First-principles data

## SrSnTeO₆ (space group P312, no. 149)
HSE06 hybrid DFT results
cell volume V: 131.3 Å³
number of formula units Z: 1

## Ni₃Pd (space group P6₃/mmc, no. 194)
r2SCAN meta-GGA results
cell volume V (8 atoms): 94.16 Å³

## NiFeV₄O₁₂ (space group P2/m, no. 10)
r2SCAN meta-GGA results
cell volume V: 199.8 Å³
number of atoms in the cell: 18

## TiSi₃O₈ (space group Pmm2, no. 25)
DFT (PBE) results
cell volume V: 208.9 Å³
number of formula units Z: 2

## calcium ferrite-type CaAl₂O₄
r²SCAN+rVV10 results
cell volume V (28 atoms): 261.8 Å³

## SnBeS₂ (space group Cm, no. 8)
PET-OMAD-S+D3(BJ) (machine-learned potential) results
cell volume V (8 atoms): 144.9 Å³

## SnGe₃Se₄ (space group Cm, no. 8)
SevenNet-l3i5 (machine-learned potential) results
cell volume V (16 atoms): 404.7 Å³

## magnesium selenide (MgSe) (space group P4₂/mnm, no. 136)
BEEF-vdW results
cell volume V: 226.8 Å³
number of atoms in the cell: 8